r2SCAN run on CuGaSi2As4(001) (I-4, tetragonal) (remark: may be polar) finished: specific surface energy = 0.94 J m-2
r2SCAN run on NiRhIrPd (P4mm, tetragonal) finished: main component V_zz of the EFG tensor at Pd = 2.10 ×10²¹ V/m², EFG asymmetry parameter η at the Pd site = 0.00, modulus of the palladium nuclear quadrupole coupling e²Qq/h = 33.6 MHz, highest zero-field quadrupole resonance frequency of the Pd nuclei = 10.1 MHz
r2SCAN run on LaPd2Bi (P63/mmc, hexagonal) finished: real part of the dielectric function at 633 nm = 2.4, imaginary dielectric function ε_2(633 nm) = 5.9
r2SCAN+rVV10 run on C15H17BrN2O4 (P21) finished: conduction-band effective mass = 7.90 m₀
MACE-MPA-0 (machine-learned potential) run on ε-Ag3Sn, -2% (001) biaxial strain (remark: without LO-TO splitting) finished: highest Γ-point phonon frequency = 142 cm⁻¹
DD-r2SCANH run on SrCa2MoN4 (Pmn21, orthorhombic), under 2 GPa pressure finished: calculated minimum direct energy gap = 4.326 eV
r2SCAN+rVV10 run on Fr2CaBr2Cl2 (I4/mmm, tetragonal) finished: main component V_zz of the EFG tensor at Br = 4.07 ×10²¹ V/m², EFG asymmetry parameter η at the Br site = 0.00, modulus of the bromine nuclear quadrupole coupling e²Qq/h = 30.4 MHz, highest zero-field quadrupole resonance frequency of the Br nuclei = 15.2 MHz, main component V_zz of the EFG tensor at Cl = 3.53 ×10²¹ V/m², EFG asymmetry parameter η at the Cl site = 0.19
r2SCAN run on Hf6BP2 (P-62m, hexagonal) finished: 450 nm reflectance = 56 %, 550 nm reflectance = 57 %, 633 nm reflectance = 58 %, 650 nm reflectance = 58 %
r2SCAN run on RbNiH (Cmcm) finished: lowest zone-center optical phonon frequency (negative if imaginary) = 40.93 cm⁻¹
r2SCAN+rVV10 run on Ba2AuS3 (Immm) finished: L* value = 49, CIE 1976 a* coordinate = 5, colour coordinate b* = -5, chroma (C*_ab) = 7
r2SCAN+rVV10 run on SnGe7Te8 (R3m, rhombohedral), T/K = 300 finished: third-order force as a percentage of the second-order force for classical thermal displacements = 23, 4ph percentage of the scattering rate of heat-carrying modes = 12
HSE06 run on Hg3In4Cl4 (Amm2, orthorhombic) finished: calculated band gap E_g = 0.93 eV
r2SCAN run on NaSb3F10 (P63, hexagonal) finished: modulus of the antimony nuclear quadrupole coupling e²Qq/h = 474 MHz, highest zero-field quadrupole resonance frequency of the Sb nuclei = 142 MHz
r2SCAN run on BaAc2BeS5 (I4/mcm) finished: B/G = 1.65, speed of sound (longitudinal) = 4.50 km s⁻¹, S-wave velocity V_S = 2.60 km s⁻¹, average sound velocity = 2.89 km s⁻¹, Debye temperature (Θ_D) = 296 K, minimum lattice thermal conductivity = 0.64 W/m-K
HSE12 run on Zr8W (I4/mmm), -0.5% biaxial strain in the (001) plane finished: calculated band gap E_g = 0.00 eV
r2SCAN+rVV10 run on C26H8F2N4S4 (P-1, triclinic) finished: calculated lowest direct bandgap = 0.45 eV
r2SCAN+rVV10 run on Cs2ZnCrS4 (Fddd) finished: E_hull = 38 meV per atom, crystal binding energy relative to isolated atoms = 3.56 eV atom⁻¹, ρ_calc = 3.61 g/cm^3
r2SCAN run on CaPdZn11 (C2/m, monoclinic) finished: main component V_zz of the EFG tensor at Ca = -1.00 ×10²¹ V/m², EFG asymmetry parameter η at the Ca site = 0.13, modulus of the calcium nuclear quadrupole coupling e²Qq/h = 0.988 MHz, highest zero-field quadrupole resonance frequency of the Ca nuclei = 0.211 MHz, main component V_zz of the EFG tensor at Pd = 0.84 ×10²¹ V/m², EFG asymmetry parameter η at the Pd site = 0.99
r2SCAN run on CaZnGe (P63/mmc, hexagonal) finished: L* value = 81, CIE 1976 a* coordinate = -3, colour coordinate b* = 7, chroma (C*_ab) = 8
rev-vdW-DF2 run on manganese aluminum boride MAB phase finished: ρ_calc = 5.84 g/cm^3, energy relative to competing phases = -68 meV per atom, N(E_F) = 0.37 per eV per atom
r2SCAN run on VWCoIr (Pmmm) finished: ⟨q_Bader⟩(V) = 1.10 e, ⟨q_Bader⟩(W) = 0.51 e, ⟨q_Bader⟩(Co) = -0.24 e, ⟨q_Bader⟩(Ir) = -1.37 e
r2SCAN+rVV10 run on Ba2Ac2S5 (Cmce, orthorhombic) finished: E_hull = 10 meV per atom, crystal binding energy relative to isolated atoms = 5.58 eV atom⁻¹, ρ_calc = 5.74 g/cm^3, formation energy per atom including spin-orbit coupling = -2.524 eV atom⁻¹
r2SCAN run on Sr3Au4P2 (C2/m, monoclinic) finished: interband contribution to ε_2 at 3 eV = 10, interband contribution to ε_2 at 5 eV = 7.0
r2SCAN run on LaIrB (Cmce, orthorhombic) finished: shortest Ir–B distance = 2.04 Å, shortest La–B distance = 3.12 Å
HSE06 run on Ru2NiAl3 (P-3m1, trigonal) (remark: without LO-TO splitting) finished: highest Γ-point phonon frequency = 361 cm⁻¹
HSE06+SOC run on Ba3Mg2Sb4 (C2/m, monoclinic), electrons finished: maximum power factor divided by relaxation time at 300 K = 5.3 ×10¹⁰ W/(m K² s), maximum power factor divided by relaxation time at 600 K = 9.3 ×10¹⁰ W/(m K² s), maximum power factor divided by relaxation time at 900 K = 13 ×10¹⁰ W/(m K² s)
r2SCAN run on K6BiF12 (R-3, rhombohedral) finished: spin contribution to the total magnetic moment with SOC = 1.00 μB per formula unit
r2SCAN+U run on SmMn7O12 (Im-3, cubic) (remark: 4f moments left out) finished: volume scaling exponent of the magnetic moment = 0.30, bulk modulus = 201 GPa
rev-vdW-DF2 run on PtNb2S6 (P1, triclinic) finished: calculated band gap E_g = 0.00 eV
r2SCAN run on BaAu4Ga (C2/m, monoclinic) finished: interband contribution to ε_2 at 3 eV = 6.1, interband contribution to ε_2 at 5 eV = 5.5
r2SCAN+U+rVV10 run on TlPbMn2Cl8 (P-3, trigonal) finished: electron effective mass in the ab plane = 0.99 m₀, electron effective mass along the c axis = 0.22 m₀
r2SCAN+rVV10 run on C14H30N2O14 (P-1, triclinic) finished: formation energy = -0.63 eV atom⁻¹